{"formula": "C₈H₁₂S₄", "sg": "P1̄", "xc": "r²SCAN+D3(BJ)", "bulk modulus [GPa]": 10}
{"formula": "As1 K1 Li2 S4", "sg": "I4̄2m", "xc": "PET-MAD-S 1.6 (machine-learned potential)", "bulk modulus [GPa]": 30}